formula; space group; system; theory; remark; result
Mn2FeS4; Imma; -; DFT (r2SCAN); -; formation energy per atom -0.8 eV atom⁻¹
Tm2MgSe4; Fd-3m; -; hybrid DFT (HSE06); 4f levels left out; computed band-gap energy 2.2 eV
InSiO3; P-31m; O vacancy; r2SCAN with HSE06 band edges; -; "double donor level (+/2+) above Ev 2.32 eV; double donor level (+/2+) below Ec 2.03 eV; donor level (0/+) above Ev 2.40 eV; donor ionization energy (0/+) 1.95 eV"
ScVO2(SeO3)2; P21/c; -; DFT (r2SCAN); -; "hole effective mass along c 2.1 m_0; b-axis hole mass mh,b 11 m_0; effective mass of holes normal to the (100) plane 21 m_0"
BaBi2O4; C2/m; interstitial hydrogen, in the growth that favours it most; r2SCAN+rVV10 with HSE06 band edges; -; formation energy (EF = Eg/2) -0.06 eV
Pnnm RuAs2(010) on P-3m1 La2O3(0001); -; -; r2SCAN+rVV10; -; "work of interfacial separation 0.56 J/m2; shortest interatomic distance across the interface 1.79 Å; potential step due to the interface dipole 1.50 eV"
BaHfP2O8; P-3m1; +1.5% biaxial strain in the (0001) plane; DFT (r2SCAN); -; "lowest Γ-point phonon frequency excluding acoustic modes (imaginary reported as negative) 38.47 cm^-1; direction-averaged optical dielectric constant 2.850; static refractive index n(0) averaged over directions 1.688; double refraction (ne − no) -0.015"
MnCo2Sn3; Cmmm; -1% biaxial strain in the (100) plane; hybrid DFT (HSE06); doubtful: it relaxed to a cell whose proportions differ from the given one's by over 8%; "mean density of states in a window of roughly ±0.2 eV centred on EF 0.269 states/eV per atom; degree of spin polarisation around EF 18.51 %; largest local spin magnetic moment μ_spin 4.029 μB; ΔE vs. the undeformed cell 1.695 meV per atom; mean in-plane normal stress in the tension-positive convention -1.392 GPa"
chalcopyrite AgInS2; I-42d; holes; HSE06+SOC; -; "S at carrier concentration 1e+18 cm⁻³ and T = 900 K 727 μV/K; S at carrier concentration 1e+19 cm⁻³ and T = 900 K 529 μV/K; S at carrier concentration 1e+20 cm⁻³ and T = 900 K 336 μV/K; S at carrier concentration 1e+21 cm⁻³ and T = 900 K 164 μV/K"
Cd3Zn4S7; Cm; neutral interstitial sulfur, 28-atom cell; DFT (LDA); -; "computed maximum gap around the Fermi energy 1.220 eV; computed electronic gap between occupied and empty levels 1.220 eV"
BaGa2SiS6; P1; -; DFT (r2SCAN); -; "S 3p electron count per atom (filled states) 4.7; mean energy of the filled sulfur 3p states measured from the valence band edge -2.00 eV"
Rb2Cu2TiS4; P42/mcm; -; DFT (r2SCAN); -; bulk elastic modulus 37 GPa
Ta3SnC2; P63/mmc; -; DFT (r2SCAN); -; ρλ product along the least favorable axis 17.4 ×10⁻¹⁶ Ω m²
SrNi3Ir2; Cmcm; -; DFT (r2SCAN); -; "free-carrier plasma frequency 3.73 eV; √⟨v_F²⟩ 3.13 ×10⁵ m/s; ρ0λ product 13.2 ×10⁻¹⁶ Ω m²; smallest principal plasma frequency 1.72 eV; largest intraband plasma frequency 5.46 eV; ρ0λ along the best axis 7.20 ×10⁻¹⁶ Ω m²"
Pd8Zn3Al4Ge; Pm-3m; (110) facet; DFT (r2SCAN); -; surface formation energy 1.2 J/m2
Ni7P4; P-6m2; -; DFT (r2SCAN); -; "fractional change in magnetic moment per fractional change in volume 5.48; incompressibility K 194 GPa"
W2B; I4/mcm; +1.5% uniaxial strain along [100]; hybrid DFT (HSE06); -; lowest Γ-point phonon frequency excluding acoustic modes (imaginary reported as negative) -82.28 cm^-1
Sr2PdAuIn4; Amm2; -; DFT (r2SCAN); -; "position of the reflectivity dip 660 nm; R_min at the reflectivity dip 51 %"
K3FeO2; P41212; -; DFT (r2SCAN); -; "m*_DOS (electrons) 5.1 m_0; effective density of states at the conduction band edge at 300 K 2.9e+20 per cm³; energy difference from the first conduction band to the next with the same spin 0.00 eV; hole effective mass mp* 15 m_0; mdh* 17 m_0; hole effective density of states (Nv) at 300 K 1.7e+21 per cm³"
ScZr5Ru6; Cmmm; -; DFT (r2SCAN); -; "average Bader charge of Sc 1.54 e; average Bader charge of Zr 1.55 e; average Bader charge of Ru -1.55 e"
NaAg2MnBr6; R3; -; r2SCAN+U+rVV10; -; density of states at the Fermi level 0.52 per eV per atom
Ba3Hf2O7; I4/mmm; -; G0W0 with spin-orbit coupling; -; computed band-gap energy 5.7 eV
Pd5Pt2; C2/m; -; DFT (r2SCAN); -; "Pd 4d electron count per atom (filled states) 9.2; palladium 4d band centre (filled states only, Fermi level at zero) -2.70 eV; Pt 5d electron count per atom (filled states) 8.9; platinum 5d band centre (filled states only, Fermi level at zero) -3.09 eV"
Mg3NiRu2Sn3; P-62m; -; DFT (r2SCAN); -; formation energy per atom -0.1 eV atom⁻¹